Compound, Space group, Method, Electron–phonon coupling constant times mean square phonon energy in r2SCAN [meV²], Logarithmic moment ω_log of the Eliashberg spectral function at the r2SCAN level [meV]
ZrInH, P-6m2, DFT-r2SCAN, 355, 15.4